MgLaAgP2 (space group Cm) | PBEsol | cell volume V (10 atoms): 213.3 Å³ | volume per atom: 21.33 Å³